Computed values

| formula | symmetry | method | remark | result |
|---|---|---|---|---|
| CaRh4Ge2 | P42/mnm | r2SCAN | - | density 8.72 g/cm³; energy above competing phases 49 meV/atom; cohesive energy 5.14 eV/atom; states at Fermi level 0.62 per eV per atom |
| KHg(OCN)3 | Pnma | r²SCAN+rVV10 | - | density 3.54 g/cm³; energy above competing phases 198 meV/atom; cohesive energy 4.99 eV/atom |
| NdCo3P2 | Pmmn | r2SCAN | - | density 7.76 g/cm³ |
| Co2MnSn | F-43m | r2SCAN | - | density 8.65 g/cm³; energy above competing phases 219 meV/atom; cohesive energy 3.90 eV/atom; states at Fermi level 0.84 per eV per atom |
| VFeAs2 | Pmc21 | r2SCAN | - | density 6.87 g/cm³; energy above competing phases 37 meV/atom; cohesive energy 4.11 eV/atom; states at Fermi level 0.40 per eV per atom |
| V6Fe3B | Cmcm | r2SCAN | - | density 6.69 g/cm³; energy above competing phases 28 meV/atom; cohesive energy 5.07 eV/atom; states at Fermi level 0.51 per eV per atom |
| MgPdBi2 | Pm | r²SCAN+rVV10 | - | density 9.00 g/cm³; energy above competing phases 47 meV/atom; cohesive energy 3.16 eV/atom; states at Fermi level 0.41 per eV per atom |
| amorphous Se-Te-Ge (35 at.% Te and 23 at.% Ge, balance Se) | - | r²SCAN+rVV10 | a learned potential made the glass | density 4.78 g/cm³ |